{"formula": "CaAu6Ga3", "sg": "P1", "xc": "r²SCAN", "bulk resistivity times mean free path along the axis where the product is largest [×10⁻¹⁶ Ω m²]": 24.2}
{"formula": "BaSrAuP", "sg": "F-43m", "case": "hole carriers", "xc": "r²SCAN + spin-orbit coupling", "remark": "The undoped crystal's own electrons and holes change the coefficient by 10 μV/K or more up to 10¹⁹ per cm³ at 900 K, and the second set's often at heavier doping and lower temperature too. Those values hang on the gap, and on giving electrons and holes the same relaxation time. r2SCAN usually makes a gap too narrow. HSE06 gives these bands a gap of 0.91 eV", "Seebeck coefficient at 300 K and a carrier concentration of 1e+18 cm⁻³ [uV/K]": 539, "Seebeck coefficient at 300 K and a carrier concentration of 1e+19 cm⁻³ [uV/K]": 343, "Seebeck coefficient at 300 K and a carrier concentration of 1e+20 cm⁻³ [uV/K]": 166, "Seebeck coefficient at 300 K and a carrier concentration of 1e+21 cm⁻³ [uV/K]": 80}
{"formula": "BaY2O4", "sg": "Fd-3m", "xc": "SevenNet-0 (machine-learned potential)", "E_form [eV atom⁻¹]": -3.3}
{"formula": "Ga5As3Se3", "sg": "Pmm2", "case": "native As interstitial (As_i)", "xc": "r²SCAN+rVV10 with HSE06 band edges", "remark": "further charges may be stable", "charge-state transition level (+/0) referenced to the VBM [eV]": 0.80, "charge-state transition level (+/0) under the CBM [eV]": 0.67}
{"formula": "Ti3AlC2 MAX phase", "xc": "r²SCAN", "remark": "metallic, and in good metals electrons carry most of the heat", "electron thermal conductivity ke at 300 K (WF law) [W/m-K]": 43.00, "average sound velocity vm [km/s]": 6.27, "longitudinal sound velocity along the fastest direction [km/s]": 9.43, "min. single-crystal sound speed (all directions) [km/s]": 5.50, "polycrystalline acoustic impedance [MRayl]": 38.6, "minimum lattice thermal conductivity at 300 K (Cahill model) [W/m-K]": 1.48}
{"formula": "AgAuP3", "sg": "C2/m", "case": "for T = 300 K", "xc": "r²SCAN", "third-order force as a percentage of the second-order force for classical thermal displacements": 17, "four-phonon percentage of the total scattering rate of heat-carrying phonons": 27, "tunnelling contribution as a percentage of thermal conductivity": 4}
{"formula": "Ca3RuO6", "sg": "P2_1/c", "xc": "r²SCAN", "compression modulus [GPa]": 130}
{"formula": "Li3Ta3O8N", "sg": "P1", "case": "far pair", "xc": "GGA-PBEsol", "calculated highest occupied to lowest unoccupied eigenvalue gap [eV]": 0.839}